DFT results

We ran r²SCAN+U on CrFeCoO4 [#76] and found that its zz component of the Co electric-field-gradient tensor in its principal axis system is 9.95 ×10²¹ V/m², its η of the EFG at Co is 0.68, its abs(CQ) for Co is 101 MHz, its highest NQR transition frequency for Co is 20.6 MHz, its zz component of the Fe electric-field-gradient tensor in its principal axis system is -2.19 ×10²¹ V/m² and its η of the EFG at Fe is 0.84. We ran r²SCAN+rVV10 on CoCl2O8 in bilayer form and found that its work of separation is 0.192 J m⁻², its shear stiffness is 54.2 GPa/nm and its z_min(upper-layer nuclei) − z_max(lower-layer nuclei) is 0.712 Å. When C8H8Cl2N4Pd [#2] is calculated with r²SCAN+rVV10, the number of electrons in occupied 4d states per Pd atom is 8.7, the centre of gravity of the occupied Pd 4d states with respect to the top of the valence band is -1.66 eV, the number of electrons in occupied 2p states per C atom is 2.7, the centre of gravity of the occupied C 2p states with respect to the top of the valence band is -5.42 eV, the number of electrons in occupied 2p states per N atom is 3.0 and the centre of gravity of the occupied N 2p states with respect to the top of the valence band is -4.62 eV. When an I_Te center in hexagonal CdTe is calculated with HSE06, the E(+/0) - E_VBM is 1.60 eV and the E_CBM - E(+/0) is 0.01 eV. Measurements on CdTe (F-43m) find a defect level below the conduction band of 14 meV (for I, donor, Te site, photoluminescence). When CrGe2 [#180] is calculated with HSE06, the min. optical phonon freq. at Γ (imag. as negative) is 120.9 cm-1. When Hf6CoBr15 [#229] is calculated with r²SCAN+rVV10, the number of electrons in occupied 3d states per Co atom is 7.7, the centre of gravity of the occupied Co 3d states with respect to the top of the valence band is -2.08 eV, the number of electrons in occupied 5d states per Hf atom is 2.8, the number of electrons in occupied 4p states per Br atom is 5.3 and the centre of gravity of the occupied Br 4p states with respect to the top of the valence band is -3.55 eV. When WTa2 [#63] is calculated with r2SCAN, the total DOS at the Fermi energy calculated with SOC is 0.83 per eV per atom and the cohesive energy per atom with spin-orbit coupling (SOC) is 7.62 eV atom⁻¹. When hole transport in Mo2ZrO8 [#164] is calculated with r²SCAN+SOC, the peak thermoelectric power factor per relaxation time at room temperature is 24 ×10¹⁰ W/(m K² s), the peak thermoelectric power factor per relaxation time at 600 K is 31 ×10¹⁰ W/(m K² s) and the peak thermoelectric power factor per relaxation time at 900 K is 32 ×10¹⁰ W/(m K² s). We ran r²SCAN with HSE06 band edges on a Si_As center in MgAs4 [#92] (site 8b at 0.07 0.68 0.8, in the growth that favours it most) and found that its E_form at the VBM (q = +1) is 0.96 eV, its E_form at the VBM (q = 0) is 1.15 eV and its E_form at the VBM (q = -1) is 1.50 eV. We ran r2SCAN on AgYAs2 [#62] and found that its ⟨q_Bader⟩(Y) is 1.79 e, its ⟨q_Bader⟩(Ag) is 0.01 e and its ⟨q_Bader⟩(As) is -0.90 e. We ran r2SCAN on ZrO2 covered by Nb3Ir (remark: a learned potential made the glass; this method failed a lab check: effective work function on HfO₂) and found that its effective gate work function φm,eff is 3.88 eV. We ran optB88-vdW on Al2PAs [R-3m] and found that its heat of formation is -0.39 eV atom⁻¹. When a Cd_Ag center (site 1 of 3) in Ag5Pt3 [#166] (1 in 20) is calculated with r²SCAN+D3(BJ), the energy of substitution is -0.58 eV. When IrPtCaO6 [#163] (at 600 K) is calculated with r2SCAN, the grain-interior phonon thermal conductivity parallel to a at 100 nm grain size is 6.3 W m-1 K-1, the phonon thermal conductivity in the b direction inside one 100 nm grain is 6.3 W m-1 K-1 and the lattice contribution to the thermal conductivity along c within one grain of size 100 nm is 1.7 W m-1 K-1. We ran r²SCAN+U+rVV10 on VNpRbBr6 [#163] and found that its E_hull is 69 meV atom⁻¹, its ρ is 4.34 g cm⁻³ and its formation energy per atom including spin-orbit coupling is -1.637 eV atom⁻¹. We ran r²SCAN+U+rVV10 on VBaKCl6 [#163] and found that its magnetization is 0.087 T. We ran r2SCAN on PdLaGe [#62] and found that its magnetization M is 0.00 μB per atom. When a Cl_Te center (site 1 of 3) in Ga8Te3Se5 [#6] (1 in 6) is calculated with HSE06+D3(BJ) (remark: doubtful), the calculated widest DOS gap near the Fermi level EF is 0.520 eV. When MnAcBaN4 [#11] is calculated with r2SCAN, the E_hull is 51 meV atom⁻¹, the crystal binding energy relative to isolated atoms is 4.88 eV atom⁻¹, the ρ is 6.38 g cm⁻³ and the formation energy per atom including spin-orbit coupling is -0.889 eV atom⁻¹. We ran r²SCAN+SOC on electrons in Sr2MgBiP [Cmc21] (remark: The undoped crystal's own electrons and holes change the coefficient by 10 μV/K or more up to 10¹⁸ per cm³ at 900 K, and the second set's often at heavier doping and lower temperature too. Those values hang on the gap, and on giving electrons and holes the same relaxation time. r2SCAN usually makes a gap too narrow. HSE06 gives these bands a gap of 0.95 eV) and found that its thermoelectric power at 600 K and a carrier density of 1e+18 cm⁻³ is -488 μV/K, its thermoelectric power at 600 K and a carrier density of 1e+19 cm⁻³ is -293 μV/K, its thermoelectric power at 600 K and a carrier density of 1e+20 cm⁻³ is -124 μV/K and its thermoelectric power at 600 K and a carrier density of 1e+21 cm⁻³ is -49 μV/K. We ran PBEsol on Ba3Sc2O6 [I4/mmm] and found that its hole conductivity effective mass (directional harmonic mean) is 1.373 m_e, its G_Hill is 47.95 GPa, its aggregate Young's modulus Y (VRH) is 124.6 GPa, its elastic stiffness coefficient c11 is 159.3 GPa and its elastic stiffness coefficient c12 is 97.33 GPa. We ran HSE06 on an In_Cu center in GaInCu2O4 [#164] (remark: further charges may be stable) and found that its E(2+/+) - E_VBM is 0.46 eV, its E_CBM - E(2+/+) is 1.40 eV, its E(+/0) - E_VBM is 1.17 eV and its E_CBM - E(+/0) is 0.70 eV. We ran r2SCAN on ZrCoZnIn [F-43m] and found that its calculated bandgap is 0.00 eV. When TaCu3Te3S [#160] is calculated with r2SCAN (remark: signs depend on the cell's orientation), the second-order nonlinear coefficient d22 is 32.2 pm/V, the second-order nonlinear coefficient d33 is -9.73 pm/V and the second-order nonlinear coefficient d31 is 4.06 pm/V. We ran r²SCAN+rVV10 shifted to the HSE06 gap on Na4EuGe2Te6 [C2] and found that its long-wavelength limit of the optical refractive index n∞ is 2.50, its ε∞ is 6.25, its index of refraction at 589 nm is 2.46, its double refraction at long wavelengths is 0.254, its Δn at 589 nm is 0.099 and its direct absorption edge (α = 1 μm⁻¹) is 1.64 eV. When In3Se2S2 [#12] is calculated with r2SCAN, the bulk modulus B0 is 49 GPa. When Mg2Pd3Sb2 [R3m] is calculated with r2SCAN, the distance between the nearest magnesium and palladium atoms is 2.69 Å and the distance between the nearest palladium and antimony atoms is 2.72 Å. When Hf3ZrN4 [P63/mmc] is calculated with r2SCAN, the total DOS at the Fermi energy calculated with SOC is 0.20 per eV per atom and the cohesive energy per atom with spin-orbit coupling (SOC) is 7.26 eV atom⁻¹. When a nanosheet of NiO2 (two layers, turned 180°, O over Ni) is calculated with HISS, the calculated bandgap is 3.59 eV. We ran Eliashberg theory (on r²SCAN's linear response, with PBEsol's spin-orbit correction) on ullmannite-type PdSbSe and found that its γ (r2SCAN, with SOC correction if any) is 5.53 mJ/(mol K²), its superconducting transition temperature from anisotropic Eliashberg theory in r2SCAN, including any correction for spin-orbit coupling is 0.6 K, its λep (r2SCAN, with any SOC correction) is 0.43, its r2SCAN superconducting transition temperature from isotropic Eliashberg theory including any spin-orbit correction is 0.4 K, its London magnetic penetration depth of the defect-free crystal (r2SCAN plus any SOC correction) is 82 nm and its ξ0 (clean limit, r2SCAN + any SOC correction) is 787 nm. We ran r²SCAN shifted to the HSE06 gap on GaFrH3 [#12] and found that its refractive index (589 nm, 29° from c) is 1.84, its refractive index along the b axis at 589 nm is 1.89 and its refractive index n at 21° from [100] (λ = 589 nm) is 1.98. When BaO(001) with a Co(0001) overlayer is calculated with r²SCAN+rVV10 with HSE06 band edges, the n-type SBH is 1.48 eV.